Computed values

Q: What does r2SCAN+rVV10 give for Sr2BaAs2 [P-3m1]?
A: The incompressibility is 33 GPa.